DFT results

Task: estimate the PBEsol result for L12 PtPd3 (Pm-3m) (-3% biaxial strain in the (001) plane).
Answer: volume per atom 14.4 Å³ per atom

Q: What does r2SCAN+rVV10 give for La5Bi3Br (#193)?
A: The shear modulus μ is 34.5 GPa, the E is 86.4 GPa, the Poisson's coefficient ν is 0.25, the ρ is 8.25 g/cm³, the bulk modulus under hydrostatic loading is 57.7 GPa and the A^U is 0.05.